Simulation summary

DD-RSH-CAM run on 4H-SiC (P63mc), Nb on C's site, site 2a at 0 0 0.19 finished: zero-phonon line energy E_ZPL for capture of an electron by the defect with charge +2 = 1.81 eV, PL peak position for radiative electron capture by the +2 charge state = 1.67 eV, photoluminescence linewidth at 300 K for recombination of a conduction-band electron with the defect in charge state +2 = 0.20 eV